DFT results

r2SCAN+rVV10 predicts that tetragonal Mo2N(101) covered by cubic Li(110) has an interface separation energy of 2.67 J/m², a shortest interatomic distance across the interface of 1.90 Å and a work function of the film minus that of the substrate of -0.688 eV.

r2SCAN+SOC gives Al6AsPS4 (space group C2/m) a volume of 17.1 A^3/atom.

BEEF-vdW gives La6Rh10Pt2Ga3As9 (space group C2) (closely spaced dopants) a near-Fermi-level density of states (DOS, window half-width ≈ 0.4 eV) of 0.631 states/eV per atom.

r2SCAN meta-GGA gives V6Cr5Fe (space group Immm) a ρλ along the worst axis of 10.2 ×10⁻¹⁶ Ω m² and a transport spin polarisation of -27 %.

r2SCAN shifted to the HSE06 gap + SOC gives Sc2NiPdSb2 (space group Pm) a refractive index extrapolated to infinite wavelength of 4.06, an ε_inf of 16.5, a n at 589 nm of 4.63, an optical anisotropy Δn in the long-wavelength limit of 0.017, an optical birefringence at 589 nm of 0.055 and a photon energy hν at the 1 per micron onset of direct absorption of 1.15 eV.

r2SCAN meta-GGA gives Sr2IrAuAl4 (space group Amm2) a wavelength at the reflectance minimum of 430 nm and a dip reflectivity R_dip of 39 %.

r2SCAN meta-GGA gives Sn3SSe2 (space group C2/m) a heat of formation of -0.40 eV atom⁻¹.

r2SCAN meta-GGA gives MgRhPdZn (space group F-43m) an ε′(633 nm) of -3.6 and an ε_2 at 633 nm of 18.

r2SCAN+rVV10 gives orthorhombic TlI (001) (half a plane of TlI termination above TlI) an outward relaxation of surface Tl atoms relative to the slab center of -0.22 Å and an outward relaxation of surface I atoms relative to the slab center of -0.05 Å.

r2SCAN+rVV10 predicts that Np-237 Moessbauer spectrometry of Sr2NpTe4 (space group Pbam) has a δ(Np) relative to NpAl2 of 5 mm/s.

r2SCAN meta-GGA gives InGaSTe2 (space group Cc) a minimum optical phonon frequency ω_min at the Γ point (imaginary modes negative) of 40.12 cm^-1, a relative permittivity ε_r (electronic contribution, averaged over directions) of 7.253 and a static refractive index n(0) averaged over directions of 2.693.

r2SCAN meta-GGA gives Eu2Pt2O7 pyrochlore a spontaneous magnetization of 1.02 T and a Fermi-level spin polarization of 91 %.